Task: estimate the r2SCAN meta-GGA result for amorphous Si64Y36 oxynitride with 40% N (remark: a learned potential made the glass).
Answer: formation energy -2.433 eV/atom

Q: What does r2SCAN meta-GGA give for Si–Sr–Mg–O–N glass (25.3 at.% Si, 7 at.% Sr, 6.6 at.% Mg, 55 at.% O and 6.1 at.% N) (remark: a learned potential made the glass)?
A: The formation energy is -2.798 eV/atom.

Task: estimate the r2SCAN meta-GGA result for amorphous Si92Y8 oxide (remark: a learned potential made the glass).
Answer: formation energy -2.963 eV/atom

Task: estimate the r2SCAN meta-GGA result for amorphous Si90Ti10 oxynitride with 6% N (remark: a learned potential made the glass).
Answer: formation energy -2.794 eV/atom